tetragonal TaCu₂ (I4/mmm)
functional: DFT (r2SCAN)
cell volume: 82.10 Å³
number of atoms in the cell: 6

tetragonal ordered Hf₀.₂₅Zr₀.₇₅O₂ (P4̄m2)
functional: PET-OMat-S (machine-learned potential)
cell volume: 137.7 Å³
number of atoms in the cell: 12

cubic indium phosphide (F4̄3m)
functional: GFN1-xTB (tight binding)
cell volume V: 213.3 Å³
number of formula units Z: 4

L12 LuPt₃ (Pm3̄m)
functional: DFT (PBEsol)
conventional cell volume (Z = 1): 65.32 Å³
volume per atom: 16.33 Å³

monoclinic Li₂Cu₂CrTe₄ (C2/m)
functional: PET-OMat-S (machine-learned potential)
unit cell volume: 399.0 Å³
number of formula units Z: 2

CuPt-ordered GaAs₀.₅P₀.₅
functional: hybrid DFT (HSE06)
unit-cell volume (hexagonal axes): 259.4 Å³
number of atoms in the cell: 12

cubic La₁₂Ru₆Sn (Im3̄)
functional: DFT (r2SCAN)
unit cell volume (Z = 2): 1094 Å³
volume per atom: 28.79 Å³

rhombohedral Y₈GaGe₃Te₄ (R3̄m)
functional: r2SCAN+rVV10
volume of the conventional unit cell (hexagonal axes, 48 atoms): 1315 Å³

monoclinic TlInZn₂Bi₂ (Cm)
functional: PET-OMAD-S (machine-learned potential)
unit cell volume: 1214 Å³
number of formula units Z: 8
volume per atom: 25.28 Å³

orthorhombic perovskite terbium scandate
functional: DFT (r2SCAN)
unit cell volume (Z = 4): 246.2 Å³

monoclinic KNaZnCdBiSb (Cm)
functional: PET-OMat-S (machine-learned potential)
unit cell volume (Z = 2): 373.5 Å³
volume per atom: 31.13 Å³

BaPb6 (Cmcm)
functional: hybrid DFT (HSE06)
cell volume V (28 atoms): 1040 Å³
volume per atom: 37.14 Å³